Simulation summary

Tl3Co2F7 [C2] by r2SCAN+U+rVV10 -> me* (7° from c*) 0.48 mₑ, electron mass parallel to the b-axis 0.76 mₑ, electron effective mass at 7° from the a axis 1.8 mₑ
Cs2Be3Se4 [Ibam] by r²SCAN -> electron mass parallel to the b-axis 0.44 mₑ, electron mass parallel to the a-axis 0.44 mₑ, electron effective mass along the c axis 0.57 mₑ
Sr2CuO2Br [R-3m] by r²SCAN -> effective mass of electrons in the (001) plane 0.89 mₑ, electron effective mass along the c axis 1.5 mₑ
MnSbTe2I [C2/m] by r2SCAN+rVV10 -> electron mass parallel to the b-axis 0.30 mₑ, me* at 17° from [101] 0.56 mₑ, me* (20° from c*) 0.63 mₑ
Cs2MgMnH6 [P-3m1] by r²SCAN -> effective mass of electrons in the (001) plane 1.7 mₑ, electron effective mass along the c axis 1.8 mₑ
monoclinic Ba2BiTaO6 by r²SCAN -> me* (4° from c*) 0.42 mₑ, electron mass parallel to the b-axis 0.48 mₑ, electron effective mass at 4° from the a axis 1.1 mₑ
CsPbVO4 [P2_1/m] by r²SCAN -> electron mass parallel to the a-axis 2.8 mₑ, electron mass parallel to the b-axis 3.5 mₑ, electron effective mass perpendicular to the ab plane 30 mₑ
Rb6PoO6 [R-3] by r²SCAN -> effective mass of electrons in the (001) plane 0.55 mₑ, electron effective mass along the c axis 0.56 mₑ
TcCl3 [R-3m] by r2SCAN+rVV10 -> electron effective mass along the c axis 43 mₑ
Pr2(HPO3)3·H2O [P2_1/c] by r²SCAN -> electron effective mass at 26° from the normal to the bc plane 4.7 mₑ, electron mass parallel to the b-axis 11 mₑ, electron effective mass at 26° from the c axis 39 mₑ
C8H8N2O [P-1] by r2SCAN+rVV10 -> effective electron mass at 23° to the b* axis 1.4 mₑ, electron effective mass at 21° from the normal to the bc plane 3.2 mₑ, electron effective mass at 13° from the c axis 7.9 mₑ
monoclinic In2Ge2O7 by r²SCAN -> electron effective mass at 3° from the normal to the bc plane 0.26 mₑ, electron mass parallel to the b-axis 0.28 mₑ, electron effective mass at 3° from the c axis 0.29 mₑ
CsSmCdSe3 [Cmcm] by r2SCAN+rVV10 -> electron mass parallel to the a-axis 0.30 mₑ, electron effective mass along the c axis 0.97 mₑ, electron mass parallel to the b-axis 1.1 mₑ
C7H10AgN3O3 [P-1] by r2SCAN+rVV10 -> electron effective mass at 3° from the c axis 2.6 mₑ, me* at 22° from [110] 12 mₑ, me* at 21° from [1−10] 35 mₑ
PdAs2O6 [Pmna] by r²SCAN -> electron mass parallel to the a-axis 1.2 mₑ, electron effective mass along the c axis 2.5 mₑ, electron mass parallel to the b-axis 8.1 mₑ
Sr2SiS4 [Pnma] by r²SCAN -> electron mass parallel to the b-axis 0.44 mₑ, electron mass parallel to the a-axis 0.76 mₑ, electron effective mass along the c axis 1.8 mₑ